DFT results

NaBa4Sb3O12 (Im-3m, #229), self-trapped electron polaron | r²SCAN (remark: no self-trapped carrier was found) | trapping energy 0.00 eV
Mg15Mn (P-6m2, #187) | r²SCAN | nearest neighbours (Mg–Mn) 3.07 Å | nearest neighbours (Mg–Mg) 3.10 Å
F-43m InSb(110)/P42/nmc HfO2(101) interface | r2SCAN+rVV10 with HSE06 band edges | valence offset (film less substrate) 3.77 eV | conduction offset (film less substrate) -2.44 eV
V13W3 (Amm2) | r²SCAN | electrons per atom (filled shells, V 3d) 4.0 | band centre from the Fermi level (filled shells, V 3d) -1.35 eV | electrons per atom (filled shells, W 5d) 5.1 | band centre from the Fermi level (filled shells, W 5d) -2.32 eV
gallium vanadate (GaVO4) (I-4, #82) | GGA-PBEsol | lowest optical phonon at the zone centre (negative if imaginary) 64.82 cm⁻¹ | mean electronic relative permittivity 2.856 | long-wavelength refractive index (mean over directions) 1.690 | birefringence (extraordinary less ordinary index) 0.008
Y2Ni3IrAs4 (P-4m2) | r²SCAN | volume 16.4 Å³/atom
Y4C3 (I-43d, #220) | r²SCAN | mean electron mass 0.35 m_e
ordered Hg0.5Zn0.5Se (Pmn21, #31) | r2SCAN+rVV10 and r2SCAN | elastic constant (C11) 86.8 GPa | elastic constant (C12) 33.8 GPa | elastic constant (C13) 50.3 GPa | elastic constant (C22) 96.6 GPa | elastic constant (C23) 52.6 GPa | elastic constant (C33) 74.6 GPa
VCrRuSi (F-43m) | r²SCAN | bulk modulus 233 GPa
PtGeTe (Pmn21, #31) | r²SCAN | energy of formation -0.46 eV/atom
R-3c AlF3(0001) on I4122 CdAs2(100) | r2SCAN+rVV10 with HSE06 band edges | valence offset (film less substrate) -7.05 eV | conduction offset (film less substrate) 2.79 eV
Ba3FeN3 (P63/m, #176) | r²SCAN | field gradient Vzz (Ba) 12.1 ×10²¹ V/m² | field gradient's asymmetry (Ba) 0.15 | quadrupole coupling size (Ba) 69.1 MHz | highest NQR line (Ba) 34.7 MHz | field gradient Vzz (Fe) -3.05 ×10²¹ V/m² | field gradient's asymmetry (Fe) 0.00
Ca3Mg5Ag (P-62m) | r²SCAN | resistivity times mean free path along worst axis 13.5 ×10⁻¹⁶ Ω m²
Mg5Ir6Al (Immm, #71) | GGA-PBEsol (remark: without LO-TO splitting) | top optical phonon 356 cm-1
Ti3Mg2 (R-3m, #166) | GGA-PBEsol | lowest optical phonon at the zone centre (negative if imaginary) 155.4 cm⁻¹
Sc2V2Ge2C (I4/mmm) | r²SCAN | log moment slope with log volume 2.96 | hydrostatic bulk modulus 120 GPa